DFT results

[DFT-PBEsol] orthorhombic Ba4SiGeO8 (Pmn21): cell volume = 450.6 Å³, number of formula units Z = 2